First-principles data

[PBEsol] Ge5C3 (#215): unit-cell volume (8 atoms) = 114.4 Å³, volume per atom = 14.30 Å³
[MACE-MPA-0 (machine-learned potential)] Mn6AlGa2Si3 (#71): volume of the unit cell (Z = 2) = 302.4 Å³
[HSE06] Ge5Si2C (P3m1): unit cell volume (Z = 1) = 154.5 Å³
[r²SCAN] PrNiSb2 (#129): cell volume (8 atoms) = 191.8 Å³, volume per atom = 23.98 Å³
[r²SCAN] Cu2PtO4 (#12): volume of the unit cell (Z = 2) = 155.3 Å³
[PET-OMat-S (machine-learned potential)] Fe5Pt4Ni (#123): unit-cell volume (10 atoms) = 128.8 Å³
[r²SCAN] TaRuCo (#194): volume of the conventional unit cell = 81.61 Å³, number of formula units Z = 2
[r²SCAN] TiTc2 (#139): volume of the conventional unit cell = 87.72 Å³, number of formula units Z = 2
[r²SCAN] CaTaO3(OH) (#7): unit cell volume = 159.3 Å³, number of formula units Z = 2
[PBEsol] MoCu3Zn2 (#123): cell volume V (Z = 1) = 75.68 Å³
[r2SCAN+D3(BJ)] SrMgAl2 (#160): unit cell volume (hexagonal axes, Z = 3) = 322.2 Å³
[r2SCAN+rVV10] γ-PdCl2 (#14): conventional cell volume = 130.0 Å³, number of atoms in the cell = 6, volume per atom = 21.66 Å³
[r²SCAN] SrAgBiS3 (#11): unit cell volume = 297.9 Å³, number of atoms in the cell = 12
[HISS] Si7C (#38): cell volume = 275.0 Å³, number of formula units Z = 2
[r2SCAN+rVV10] La8PtAs3Te4 (#166): conventional cell volume (hexagonal axes, 48 atoms) = 1512 Å³
[HSE06] NbIr (#123): volume of the conventional unit cell = 31.25 Å³, number of formula units Z = 1, volume per atom = 15.62 Å³
[optB88-vdW] Pb2ZnF6 (#139): unit cell volume = 255.0 Å³, number of atoms in the cell = 18
[PBEsol] Ir2Co8Ni (#12): conventional cell volume (Z = 2) = 245.1 Å³, volume per atom = 11.14 Å³
[PBEsol] Cd3F2Br3Cl (#42): cell volume V (36 atoms) = 1036 Å³
[r2SCAN+U] Bi2NiO6 (#60): unit cell volume = 441.7 Å³, number of atoms in the cell = 36
[PBEsol] Ti5In3 (#65): unit cell volume = 288.6 Å³, number of atoms in the cell = 16
[r²SCAN] Ba3Sn2 (#96): volume of the unit cell (Z = 4) = 804.2 Å³
[optB88-vdW] cubic perovskite BaIrO3: volume of the conventional unit cell = 66.60 Å³, number of atoms in the cell = 5
[r²SCAN] BaGe7P10 (#1): conventional cell volume = 399.1 Å³, number of formula units Z = 1